Computed values

crystal & space group & theory & result \\
\hline
GaBa3O & Pm-3m & PBEsol & unit cell volume (5 atoms) 152.9 Å³ \\
Ag2ClBr & R-3m & PBE & unit cell volume (hexagonal axes) 281.3 Å³; number of atoms in the cell 12; volume per atom 23.44 Å³ \\